Calculated properties

compound	symmetry	theory	result
BaSr<sub>3</sub>O<sub>8</sub>	Fmmm, no. 69	SevenNet-l3i5 (machine-learned potential)	unit cell volume 780.2 Å³; number of formula units Z 4; volume per atom 16.25 Å³
CdZnTe<sub>2</sub>	P3m1, no. 156	PET-OMAD-S (machine-learned potential)	volume of the unit cell (4 atoms) 124.3 Å³; volume per atom 31.07 Å³
Sc3RhB2	Pnma	r2SCAN meta-GGA	cell volume (24 atoms) 380.4 Å³
K<sub>2</sub>Na(SCN)<sub>3</sub>	R3c, no. 161	r2SCAN meta-GGA	unit cell volume (hexagonal axes, Z = 6) 1621 Å³
Be<sub>3</sub>HgTeS<sub>3</sub>	R3m, no. 160	r2SCAN meta-GGA	unit cell volume (hexagonal axes, Z = 3) 456.9 Å³
HfTiSi<sub>2</sub>S<sub>8</sub>	I-4m2, no. 119	GGA-PBEsol	volume of the unit cell 472.3 Å³; number of formula units Z 2
Cu<sub>2</sub>ZnSiTe<sub>4</sub>	Pmn2<sub>1</sub>, no. 31	r2SCAN+rVV10	cell volume V (16 atoms) 418.6 Å³
Sc<sub>6</sub>As<sub>2</sub>PSe<sub>3</sub>	C2/m, no. 12	DFT-LDA	cell volume V 453.2 Å³; number of atoms in the cell 24